Formula  Symmetry  Method  B_0 [GPa]
Zn₃La₂Ca  P4/mmm, tetragonal  PBEsol  45
InMoHf₂  P4/mmm, tetragonal  r2SCAN  132
Sc2Mo4Al3C3  Cmcm  r2SCAN  169
CaPtB₂O₆  R3̄, rhombohedral  r2SCAN  139
Pd₂Ca₆Si  P6̄2m, hexagonal  r2SCAN  40
HfZrRu2Sb2  P-4m2  MACE-MPA-0 (machine-learned potential)  147
Au₅Ag₂Pd₄  P1̄, triclinic  r2SCAN  155
trititanium pentaoxide (Ti₃O₅)  C2/m, monoclinic  r2SCAN  181